1. BaGeOS2 [Ama2]: r2SCAN+rVV10 volume of the unit cell 491.8 Å³, number of formula units Z 4, volume per atom 24.59 Å³
2. tetragonal PbTiO3: vdW-DF-cx volume of the unit cell 62.50 Å³, number of atoms in the cell 5
3. Sr2MgO2ClBr [I4mm]: MACE-MPA-0 (machine-learned potential) volume of the unit cell (14 atoms) 285.2 Å³
4. CsKH2 [R3m]: vdW-DF3-opt2 volume of the unit cell (hexagonal axes, 12 atoms) 310.3 Å³